Calculated properties

hafnium zirconate [#115]; r²SCAN; (s11 + s12) at T = 0 K: 1.72 1/TPa; elastic compliance constant s13 at T = 0 K: -0.37 1/TPa; elastic compliance constant s33 at T = 0 K: 3.54 1/TPa
SrSi2O5 [Cmce]; r²SCAN; elastic compliance constant s11 at T = 0 K: 2.70 1/TPa; elastic compliance constant s22 at T = 0 K: 3.13 1/TPa; elastic compliance constant s33 at T = 0 K: 5.60 1/TPa; elastic compliance constant s12 at T = 0 K: -0.74 1/TPa; elastic compliance constant s13 at T = 0 K: -0.38 1/TPa; elastic compliance constant s23 at T = 0 K: -0.47 1/TPa
chalcopyrite cadmium tin diphosphide [#122]; r2SCAN+rVV10; (s11 + s12) at T = 0 K: 12.2 1/TPa; elastic compliance constant s13 at T = 0 K: -7.21 1/TPa; elastic compliance constant s33 at T = 0 K: 19.5 1/TPa